Computed values

Ta2Co2NiSi [Ama2] by r²SCAN -> volume 12.6 Å³/atom
NaLiMgGeO4 [Pc] by r²SCAN -> net magnetic moment 0.00 μB/atom